AlB3N4 (P-43m, No. 215) / GGA-PBEsol (remark: doubtful) / mean Grüneisen parameter at 300 K 0.938